Simulation summary

According to DFT-r2SCAN, Al replacing In in tetragonal InNb$_{2}$Hf$_{2}$ (I4/mmm, No. 139) (1 in 5) has a lattice constant a of 3.429 Å, a lattice parameter c of 17.05 Å, a ⟨d⟩ from the doped site to its 14 NNs of 3.199 Å and a per-atom volume change ΔV/V$_{0}$ of -1.101 %. According to r²SCAN+rVV10, P21/c SrNb2O6(010) on Cc Cu2SiSe3(010) has an interfacial work of separation of 0.69 J m⁻², a shortest interatomic distance across the interface of 1.67 Å and an interface dipole potential step ΔV of -0.97 eV. According to DFT-r2SCAN, orthorhombic V$_{4}$Y$_{3}$GdO$_{16}$ (C222, No. 21) has a vibrational Helmholtz free energy at 50 K of 72 meV atom⁻¹, a vibrational Helmholtz free energy at 100 K of 70 meV atom⁻¹, a vibrational Helmholtz free energy at 200 K of 61 meV atom⁻¹, a vibrational Helmholtz free energy at 298 K of 45 meV atom⁻¹, a vibrational Helmholtz free energy at 600 K of -41 meV atom⁻¹ and a vibrational Helmholtz free energy at 1000 K of -209 meV atom⁻¹. According to PET-MAD-S 1.6 (machine-learned potential), WRu5Si4 (P4/mmm) has an elastic stiffness constant C$_{44}$ of 113.9 GPa, a Poisson's ratio from the Hill-averaged bulk and shear moduli of 0.279, a polycrystalline longitudinal sound velocity of 6.236 km s⁻¹, a polycrystalline transverse sound velocity of 3.454 km s⁻¹ and a Debye temperature from elastic wave velocities of 489.7 K. At the r²SCAN+U+rVV10 level, triclinic CoSb$_{2}$O$_{3}$I$_{2}$ (P-1, No. 2) shows a monolayer electron affinity of 3.69 eV, a vertical distance between the top and bottom atoms of a layer of 6.53 Å, a d$_{interlayer}$ (bulk) of 8.60 Å and a shortest distance between atoms in adjacent layers of 3.94 Å. At the DFT-HSE06 level, the (001) facet of orthorhombic bismuth vanadate (Pbcn, No. 60) (O-terminated, with O and BiV beneath, from the bulk band edges) shows a surface ionization potential (IP) of 8.24 eV. According to GFN1-xTB (tight binding), Mo3S4Se2 (Cm) (at 2 GPa) (remark: doubtful: it relaxed to a cell whose proportions differ from the given one's by over 8%) has an electron band mass of 0.94 m₀. According to r²SCAN+rVV10, the zircon-structured ZrSiO$_{4}$(101)–Pt(111) interface (remark: this method failed a lab check: a work of adhesion's change between two substrates) has an interfacial work of separation of 1.14 J m⁻², a min(W$_{sep}$, 2γ_metal) of 1.14 J m⁻² and a contact angle θ of 117 deg. According to RPBE, tetragonal CoSrGe$_{3}$ (I4mm, No. 107) (compare: mixture) has a RPBE equilibrium volume of 19.86 Å³/atom and a RPBE formation energy of -0.353 eV/atom. At the RPA+ on r²SCAN's orbitals level, B hopping between interstitial positions in rock-salt magnesium oxide (-1 charge state, unpaired electrons: 2) (remark: this method missed its lab check) shows an E$_{m}$ (3D) of 2.98 eV. At the DFT-r2SCAN level, cubic thallium(III) oxide shows a bulk-to-shear modulus ratio of 3.80, a v$_{l}$ of 4.14 km s⁻¹, a v$_{t}$ of 1.83 km s⁻¹, an average elastic wave velocity v$_{m}$ of 2.06 km s⁻¹, a Debye characteristic temperature of 249 K and a minimum lattice thermal conductivity κ$_{min}$ of 0.72 W/m-K. According to DFT (LDA), orthorhombic Rb$_{2}$GeClBr$_{3}$ (Immm, No. 71) has an electron band mass of 0.19 m₀.